Simulation summary

We ran r2SCAN meta-GGA on the (130) surface of V3PN (Cmcm) (ending in P over V) and found that its tensile surface stress τ averaged over in-plane directions is 3.2 N/m.
When MnPO4·H2O (C2/c) is calculated with r²SCAN+U, the max. phonon frequency is 3389 cm^-1, the frequency of the highest longitudinal optical (LO) mode at the Γ point is 3387 cm^-1, the first moment of the normalized phonon density of states is 753 cm^-1, the Debye temperature ΘD based on the mean phonon frequency ⟨ω⟩ is 1445 K, the widest phononic band gap is 1707 cm^-1 and the energy of zero-point lattice vibrations is 140.1 meV/atom.
We ran SevenNet-l3i5 (machine-learned potential) on Ta6C5 (C2/m) (-2% biaxial strain in the (001) plane) and found that its V/N is 12 Å³/atom.
We ran r²SCAN+rVV10 on trigonal Pt2Se3S (No. 164) (remark: may be too low, without LO-TO splitting) and found that its max. phonon frequency is 336 cm^-1.
When monoclinic Sc6Te2S (No. 12) is calculated with r2SCAN meta-GGA (remark: metallic, and in good metals electrons carry most of the heat), the electronic thermal conductivity LσT at room temperature (Wiedemann–Franz) is 8.5 W m⁻¹ K⁻¹, the B/G is 1.71, the longitudinal wave velocity is 5.44 km/s, the shear wave velocity is 3.12 km/s, the average acoustic velocity is 3.46 km/s, the Debye temperature is 367 K and the κ_min is 0.83 W m⁻¹ K⁻¹.
When rhombohedral bismuth(III) sulfide (No. 166) is calculated with r²SCAN+rVV10, the bulk modulus B is 35 GPa. Measurements on Bi2S3 (Pnma) find a bulk modulus of 36.6 GPa.
We ran r²SCAN+U on layered perovskite VSr2O4 and found that its E_hull is 0.0 meV/atom and its crystallographic density Dx is 5.16 g/cm³.
When Y3SbS2 (P-3m1) is calculated with r2SCAN meta-GGA, the 4d-projected electron count per Y site in the occupied bands is 2.1, the 5s-projected electron count per Sb site in the occupied bands is 1.5, the band center ε_5s − EF of occupied Sb states is -9.81 eV, the 5p-projected electron count per Sb site in the occupied bands is 3.9, the band center ε_5p − EF of occupied Sb states is -2.86 eV and the 3p-projected electron count per S site in the occupied bands is 4.7.